Ti4MoWAl6 (space group No. 12) by HSE -> bulk modulus K 143 GPa
dititanium trisulfide (space group No. 12) by r²SCAN -> bulk modulus K 85 GPa
Rh3Si2 (space group No. 164) by r²SCAN -> bulk modulus K 226 GPa
Sc2CoP (space group No. 38) by r²SCAN -> bulk modulus K 106 GPa
Ti2VSn (space group P4/mmm) by HSE -> bulk modulus K 139 GPa
Ta4BTe5 (space group No. 12) by r²SCAN -> bulk modulus K 55 GPa
foordite (tin niobate) by r2SCAN+rVV10 -> bulk modulus K 114 GPa
ordered Mg0.5Cd0.5Te (space group No. 115) by r2SCAN+rVV10 -> bulk modulus K 40 GPa
2H-LiNbSe2 (space group No. 194) by r2SCAN+rVV10 -> bulk modulus K 75 GPa
WMo (space group P4/nmm) by r²SCAN -> bulk modulus K 297 GPa
NaPt3O6 (space group No. 65) by GGA-PBEsol -> bulk modulus K 184 GPa
La2ScAs2 (space group No. 127) by r2SCAN+rVV10 -> bulk modulus K 73 GPa